{"formula": "MgCd2ZnSe4", "sg": "P3m1", "xc": "DFT-r2SCAN", "calculated density [g/cc]": 4.906, "mean nearest-neighbour distance [Å]": 2.559, "lattice parameter along the a axis [Å]": 4.217, "c-axis lattice parameter [Å]": 13.85, "mean Se-site bond distance (CN = 4) [Å]": 2.589}
{"formula": "ZrTeS", "sg": "P3m1", "xc": "r2SCAN+rVV10", "calculated density [g/cc]": 5.15, "formation energy ΔEcp relative to the most competing phases [meV per atom]": 7, "energy of cohesion [eV/atom]": 5.27}
{"formula": "Sn3AlPd4La2", "sg": "P-4m2", "xc": "DFT-r2SCAN", "calculated density [g/cc]": 8.20}
{"formula": "W4CrFePtCu", "sg": "P-1", "xc": "DFT-r2SCAN", "calculated density [g/cc]": 15.63, "formation energy ΔEcp relative to the most competing phases [meV per atom]": 91, "N(EF) [per eV per atom]": 0.50}